Computed values

Crystal & Space group & Method & Result \\
\hline
SnWSe2Te2 & P3m1 & rVV10 & volume of the unit cell 162.4 Å³; number of atoms in the cell 6 \\
MoCrCa2O6 & P2_1/c & DFT-r2SCAN & unit cell volume (Z = 2) 224.2 Å³ \\
NbSn2 & Fddd & DFT (LDA) & volume of the unit cell 1030 Å³; number of atoms in the cell 48; volume per atom 21.47 Å³ \\
LiCS2 & P2_1/c & DFT (LDA) & cell volume (Z = 4) 250.3 Å³ \\
alpha-Bi2O5Se & - & DFT-HSE06 & volume of the conventional unit cell 1059 Å³; number of formula units Z 8 \\
BiZn3I3 & Pm & PET-OMAD-S (machine-learned potential) & volume of the conventional unit cell (Z = 1) 241.9 Å³ \\
V7RhSr16O32 & P4/mmm & r2SCAN+U & cell volume 743.7 Å³; number of atoms in the cell 56 \\
AsTe & Fm-3m & DFT-PBEsol & unit cell volume (Z = 4) 199.3 Å³; volume per atom 24.91 Å³ \\
CoNiGeSi & Pm & DFT (LDA) & conventional cell volume 191.9 Å³; number of atoms in the cell 16 \\
LaCuSe2 & R-3m & DFT-PBEsol & cell volume V (hexagonal axes) 390.7 Å³; number of atoms in the cell 12; volume per atom 32.56 Å³ \\
Al2PtRu & P4/mmm & DFT-r2SCAN & unit cell volume (4 atoms) 54.42 Å³ \\
L10 FeNi & P4/mmm & OFR2 & volume of the conventional unit cell (Z = 1) 21.76 Å³; volume per atom 10.88 Å³ \\
Ta7Cu6 & R-3m & EAM (force field) & unit cell volume (hexagonal axes) 582.1 Å³; number of atoms in the cell 39 \\
magnetite (Fe3O4) & Fd-3m & HSEsol & cell volume 579.6 Å³; number of atoms in the cell 56; volume per atom 10.35 Å³ \\
PbClI & P-1 & r2SCAN+rVV10 & unit cell volume (6 atoms) 210.5 Å³; volume per atom 35.08 Å³ \\
TiFeSb & Pnma & DFT-r2SCAN & unit cell volume (Z = 4) 205.0 Å³; volume per atom 17.08 Å³ \\